{"compound": "Cu₄Mo₅O₁₇", "space_group": "P1̄, #2", "method": "r2SCAN+U", "total spin moment [μB per formula unit]": 0.00}
{"compound": "CrV₂CN₂", "space_group": "Fmmm, #69", "method": "BEEF-vdW", "net magnetic moment [μB/formula unit]": 0.00}
{"compound": "Ta₃Ir₄Ga", "space_group": "P2/m, #10", "method": "DFT (r2SCAN)", "total magnetic moment [μB/formula unit]": 0.00}
{"compound": "CsNiVF₆", "space_group": "Imma, #74", "method": "PBE+U", "net magnetisation per formula unit [Bohr magnetons]": 0.00}
{"compound": "Sr5Co2RuO10", "space_group": "I4/mmm", "method": "PBE+U", "remark": "another spin order may be lower", "total spin moment [μB/formula unit]": 2.7}
{"compound": "Y2Fe2O5", "space_group": "P42/m", "method": "hybrid DFT (HSE06)", "remark": "another spin order may be lower", "magnetic moment per formula unit [μB]": 4.00}
{"compound": "Ti₃Sb", "space_group": "Cmcm, #63", "method": "DFT-PBE", "net magnetic moment [μB/formula unit]": 0.00}
{"compound": "Bi₄Zr₃O₁₂", "space_group": "Ccc2, #37", "method": "hybrid DFT (HSE06)", "net magnetic moment [μB per formula unit]": 0.00}
{"compound": "VMo₃Se₆Te₂", "space_group": "P3m1, #156", "method": "mBEEF", "remark": "another spin order may be lower", "total spin moment [μB per formula unit]": 0.99}
{"compound": "W2CoIr3", "space_group": "R-3m", "method": "AM05", "remark": "not the ground state", "net moment [μB/formula unit]": 1.26}
{"compound": "Ba₂Fe₆O₁₁", "space_group": "Pnnm, #58", "method": "DFT (r2SCAN)", "total magnetic moment [μB per formula unit]": 0.00}
{"compound": "MnFe₇", "space_group": "Im3̄m, #229", "method": "DFT (r2SCAN)", "total magnetic moment [μB per formula unit]": 22.2}
{"compound": "Co₇Ag", "space_group": "P6̄m2, #187", "method": "DFT-PBEsol", "remark": "another spin order may be lower", "total magnetic moment [μB/formula unit]": 11.30}
{"compound": "SmPt2Ge2", "space_group": "P4/nmm", "method": "hybrid DFT (HSE06)", "remark": "other calculations of this phase find no net moment", "magnetic moment [μB per formula unit]": 5.70}
{"compound": "L10 NiFe", "method": "DFT (LDA)", "net magnetisation per formula unit [Bohr magnetons]": 3.04}
{"compound": "SrMgCl₄", "space_group": "I4₁/a, #88", "method": "DFT (r2SCAN)", "total magnetic moment per formula unit [μB]": 0.00}
{"compound": "ThFe2Si2C", "space_group": "P4/mmm", "method": "DFT (r2SCAN)", "remark": "the magnetic order is undecided", "magnetic moment [μB/formula unit]": 0.00}
{"compound": "VCuBr₂F", "space_group": "P2/m, #10", "method": "DFT (r2SCAN)", "total spin moment [μB/formula unit]": 0.00}
{"compound": "NaCdSb", "space_group": "Pnma, #62", "method": "DFT (r2SCAN)", "net magnetic moment [μB per formula unit]": 0.00}
{"compound": "NaFe₄S₄", "space_group": "Cm, #8", "method": "r2SCAN+rVV10", "total spin moment [μB per formula unit]": 0.00}
{"compound": "BaCN₂", "space_group": "I4/mcm, #140", "method": "HSEsol", "net magnetic moment [μB/formula unit]": 0.00}
{"compound": "Sr₄LaO(BO₃)₃", "space_group": "Cm, #8", "method": "DFT (r2SCAN)", "total magnetic moment [μB per formula unit]": 0.00}
{"compound": "Cr₂Os₃Ir₃", "space_group": "Pm, #6", "method": "DFT (r2SCAN)", "magnetic moment per formula unit [μB]": 0.00}
{"compound": "YFeO₃", "space_group": "R3̄c, #167", "method": "rSCAN", "remark": "other calculations of this phase find no net moment", "total spin moment [μB/formula unit]": 4.97}